DFT results

GGA-PBEsol run on Ti2Rh2In (space group P4/mbm) finished: V/N = 16 Å³/atom
HSEsol run on SnInSbTe4 (space group R3m), freestanding sheet, 2 layers (remark: doubtful) finished: surface electron affinity χ = 5.2 eV